The Mn_Ni–Ni_Mn double antisite in cubic manganese nickel phosphide (Mn6Ni16P7) in Fm-3m, No. 225 (charge: 0) was studied in r2SCAN, where its energy cost of swapping two nearby atoms equals 1.07 eV.
Within r²SCAN+U, the Ba_Mn–Mn_Ba double antisite in monoclinic barium manganese oxide (Ba2MnO3) in C2/c, No. 15 (charge: 0) is found to have an energy cost of swapping two nearby atoms of 3.08 eV.
Within r²SCAN+U+rVV10, Co and Te on each other's sites in CoMoTeO6 in P21212 (charge: 0) is found to have an energy cost of swapping two nearby atoms of 2.14 eV.
Within r2SCAN, the Co_Mo–Mo_Co double antisite in orthorhombic molybdenum cobalt boride (MoCoB) in Pnma, No. 62 (charge: 0) is found to have an energy cost of swapping two nearby atoms of 3.13 eV.
Within r2SCAN, Ca and In on each other's sites in CaInIrO6 in P-31c (charge: 0) is found to have an energy cost of swapping two nearby atoms of 0.29 eV.
Within r2SCAN, the Al_Ti–Ti_Al double antisite in Ti2AlC MAX phase (charge: 0) is found to have an energy cost of swapping two nearby atoms of 3.07 eV.
The Cr_Sc–Sc_Cr double antisite in hexagonal scandium chromium carbide (ScCrC2) in P63/mmc, No. 194 (charge: 0) was studied in r2SCAN, where its energy cost of swapping two nearby atoms equals 2.42 eV.
Within r²SCAN+rVV10, C and N on each other's sites in CH7CuN9 in C2/c (charge: 0) is found to have an energy cost of swapping two nearby atoms of 0.12 eV.
Within r2SCAN, Ca and Ga on each other's sites in Ca3Ga2N4 in C2/c (charge: 0) is found to have an energy cost of swapping two nearby atoms of 3.34 eV.
Within r2SCAN, the Eu_Mg–Mg_Eu double antisite in orthorhombic europium magnesium silicide (EuMgSi) in Pnma, No. 62 (charge: 0) is found to have an energy cost of swapping two nearby atoms of 1.35 eV.
The As_Ti–Ti_As double antisite in hexagonal TiAs (titanium arsenide) in P63/mmc, No. 194 (charge: 0) was studied in r2SCAN, where its energy cost of swapping two nearby atoms equals 6.12 eV.
The Sr_Y–Y_Sr double antisite in triclinic SrY2Si3O10 in P-1, No. 2 (charge: 0) was studied in r2SCAN, where its energy cost of swapping two nearby atoms equals 0.73 eV.
Within r2SCAN, the C_Si–Si_C double antisite in wurtzite silicon carbide (charge: 0) is found to have an energy cost of swapping two nearby atoms of 5.96 eV.
The Au_La–La_Au double antisite in hexagonal intermetallic LaAu2 in P6/mmm, No. 191 (charge: 0) was studied in r2SCAN (remark: ends as another defect, in which an exchanged atom lies far from the site that it was given), where its energy cost of swapping two nearby atoms equals 3.85 eV.
Within r2SCAN, the S_Sc–Sc_S double antisite in orthorhombic Sc2S3 (scandium(III) sulfide) in Fddd, No. 70 (charge: 0) (remark: ends as another defect, in which an exchanged atom lies far from the site that it was given) is found to have an energy cost of swapping two nearby atoms of 6.69 eV.
The Cu_Pd–Pd_Cu double antisite in tetragonal intermetallic PdCu4 in P42/m, No. 84 (charge: 0) was studied in r2SCAN, where its energy cost of swapping two nearby atoms equals -0.05 eV.